| Formula | Symmetry | Method | Remark | Result |
|---|---|---|---|---|
| Ba8(O2)9 | Immm | DFT-r2SCAN | - | cell volume V (52 atoms) 854.4 Å³ |
| θ-Al2Cu | - | EAM (force field) | - | cell volume V (Z = 4) 176.6 Å³ |
| Ga1 N2 Sb1 | No. 156 | DFT-PBE | - | cell volume V (4 atoms) 68.40 Å³ |
| PdFe | R-3m | MACE-MPA-0 (machine-learned potential) | - | cell volume V (hexagonal axes) 84.51 Å³; number of formula units Z 3 |
| C5 Ti8 | No. 166 | PET-OMat-S (machine-learned potential) | - | cell volume V (hexagonal axes) 485.2 Å³; number of atoms in the cell 39; volume per atom 12.44 Å³ |
| Bi1 F3 | No. 221 | DFT-r2SCAN | - | cell volume V (4 atoms) 92.93 Å³; volume per atom 23.23 Å³ |
| C14H11ClN2O4S | No. 4 | r²SCAN+rVV10 | - | cell volume V 665.9 Å³; number of atoms in the cell 66; volume per atom 10.09 Å³ |
| Au2Al3 | P-3m1 | DFT (LDA) | - | cell volume V 85.80 Å³; number of formula units Z 1 |
| Cu1 Hf1 Sc2 | No. 123 | DFT-PBEsol | - | cell volume V (Z = 1) 77.17 Å³ |
| Ga1 O2 Tl1 | No. 155 | r²SCAN+rVV10 | - | cell volume V (hexagonal axes) 367.9 Å³; number of formula units Z 6 |
| Rh4S3OCl4 | P3m1 | r²SCAN+rVV10 | - | cell volume V (Z = 1) 219.5 Å³; volume per atom 18.29 Å³ |
| Ba3 Se4 Zn1 | No. 167 | DFT-r2SCAN | - | cell volume V (hexagonal axes, Z = 6) 1572 Å³ |
| Nb3 Ru1 Ti1 | No. 160 | DFT-PBEsol | - | cell volume V (hexagonal axes) 243.2 Å³; number of formula units Z 3 |
| L12 Fe3Ga | - | DFT-HSE06 | - | cell volume V (4 atoms) 50.82 Å³ |
| Ag2 Se1 Te1 Tl2 | No. 187 | MACE-MPA-0 (machine-learned potential) | - | cell volume V 178.9 Å³; number of atoms in the cell 6 |
| Au2 Sc3 Zn9 | No. 71 | DFT-r2SCAN | - | cell volume V (28 atoms) 464.8 Å³ |
| Cd5 O6 Zn1 | No. 157 | DFT-PBEsol | - | cell volume V 185.4 Å³; number of formula units Z 1 |
| Fe1 Pt1 | No. 221 | revTPSS | not the ground state | cell volume V 27.51 Å³; number of atoms in the cell 2 |
| 4H-SiC | P63mc | HSEsol | - | cell volume V (8 atoms) 81.44 Å³ |
| Cd1 Mg1 O4 Pb2 | No. 99 | rev-vdW-DF2 | - | cell volume V 141.7 Å³; number of atoms in the cell 8; volume per atom 17.71 Å³ |
| tetragonal ZrAl3 | - | MACE-MPA-0 (machine-learned potential) | - | cell volume V 275.0 Å³; number of atoms in the cell 16; volume per atom 17.19 Å³ |
| NaMgAu2In2 | P-3m1 | PET-MAD-S 1.6 (machine-learned potential) | - | cell volume V 126.2 Å³; number of atoms in the cell 6; volume per atom 21.03 Å³ |
| Fe1 Ga2 Rh9 | No. 123 | DFT-r2SCAN | - | cell volume V 163.9 Å³; number of atoms in the cell 12; volume per atom 13.66 Å³ |
| Fe1 Ni1 Pd7 | No. 42 | MACE-MPA-0 (machine-learned potential) | - | cell volume V 526.6 Å³; number of atoms in the cell 36 |
| cubic CdF2 | - | DFT-PBEsol | - | cell volume V 155.4 Å³; number of atoms in the cell 12 |
| Ru2ZnGe | P4/mmm | PET-OMat-S (machine-learned potential) | - | cell volume V (4 atoms) 55.60 Å³ |
| As1 Br1 O4 Te1 | No. 2 | r²SCAN+rVV10 | - | cell volume V (Z = 2) 241.2 Å³; volume per atom 17.23 Å³ |
| Ir1 Pt4 | No. 87 | DFT-PBEsol | - | cell volume V (10 atoms) 148.2 Å³ |
| Ag3 Au2 Pd5 Sn2 | No. 8 | DFT-HSE06 | - | cell volume V (Z = 2) 408.8 Å³; volume per atom 17.03 Å³ |
| Hf3 Mo4 N4 Ti1 | No. 107 | DFT-PBEsol | - | cell volume V 302.8 Å³; number of formula units Z 2; volume per atom 12.61 Å³ |
| Cu1 In1 Sr1 | No. 12 | r²SCAN+SOC | - | cell volume V (12 atoms) 306.6 Å³; volume per atom 25.55 Å³ |
| Si1 Sr2 | No. 62 | DFT (LDA) | - | cell volume V (12 atoms) 370.1 Å³ |